MACE-MPA-0 (machine-learned potential) run on Co4Mo3 [I4/mmm] finished: cell volume = 179.2 Å³, number of formula units Z = 2
r2SCAN meta-GGA run on Au2In3Sn [P-4m2] finished: unit-cell volume (6 atoms) = 144.3 Å³
PET-OMat-S (machine-learned potential) run on Ba2CoO3 [Immm] finished: cell volume V (12 atoms) = 215.9 Å³
r2SCAN meta-GGA run on K4TlInCl6 [C2/m] finished: unit-cell volume = 762.7 Å³, number of atoms in the cell = 24, volume per atom = 31.78 Å³
r2SCAN meta-GGA run on Pb2ZrSnO6 [Pmm2] finished: unit cell volume = 142.1 Å³, number of atoms in the cell = 10, volume per atom = 14.21 Å³
r²SCAN+rVV10 run on MnH2Te2 [C2/m] finished: cell volume = 228.3 Å³, number of formula units Z = 2, volume per atom = 22.83 Å³
rev-vdW-DF2 run on InBNSb [P3m1] finished: unit cell volume (8 atoms) = 134.3 Å³
r2SCAN meta-GGA run on Sr9Lu3ScGa2O18 [P-3c1] finished: volume of the conventional unit cell (66 atoms) = 937.9 Å³